Computed values

B1 sodium iodide; DFT-r2SCAN; cell volume: 269.8 Å³; number of formula units Z: 4